DFT results

Crystal & Symmetry & Theory & Site moments (Cr) [μB] \\
\hline
Ti$_{3}$CrRh$_{2}$ & P4/mmm, no. 123 & DFT-r2SCAN & 1.29 \\